Computed values

crystal & space group & system & method & atomic volume [Å³ per atom] \\
\hline
HgK$_{6}$Se$_{4}$ & P6$_{3}$mc & - & r2SCAN+rVV10 & 33 \\
Mn$_{2}$KO$_{4}$ & P2$_{1}$/m & - & r2SCAN meta-GGA & 13 \\
TlLi$_{6}$Ge & P4/mmm & - & r2SCAN meta-GGA & 17 \\
Zr2Mo2I5Cl9 & P1 & - & r2SCAN+U & 36 \\
NbSiC2 & P-4m2 & - & PET-OMAD-S (machine-learned potential) & 12 \\
InAuCl$_{4}$ & C2/c & - & r2SCAN+rVV10 & 27 \\
ordered ZnSe$_{0.75}$S$_{0.25}$ & P$\bar{4}$3m & - & DFT (PBEsol) & 22 \\
In$_{4}$Sr$_{11}$ & Pm$\bar{3}$m & NSP calculation & r2SCAN meta-GGA & 40 \\